| Crystal | Space group | Functional | Result |
|---|---|---|---|
| RbIBr2 | P63/mmc | HSE06 | unit-cell volume (Z = 2) 445.4 Å³ |
| MgGeF4 | Amm2 | PET-MAD-S 1.6 (machine-learned potential) | unit-cell volume 144.1 Å³; number of formula units Z 2; volume per atom 12.01 Å³ |
| Ta3MoGa2C2 | P3m1 | PBEsol | conventional cell volume 110.1 Å³; number of atoms in the cell 8; volume per atom 13.76 Å³ |
| TaPt2 | Cmcm | HSE06 | conventional cell volume 192.2 Å³; number of atoms in the cell 12; volume per atom 16.02 Å³ |